DFT results

formula, symmetry, theory, remark, result
YTi2Mn3, P4/mmm, r²SCAN, doubtful; another spin order may be lower, magnetic moment 7.05 μB per formula unit
Al1 Cl5 Co1, C2/c, r2SCAN+U, -, total magnetic moment per formula unit 0.00 μB
As3 U1 Y2, I4/mmm, r²SCAN, -, magnetic moment 2.67 μB/formula unit
TlPt2Se3, P-3m1, r2SCAN+rVV10, -, magnetic moment 0.00 μB per formula unit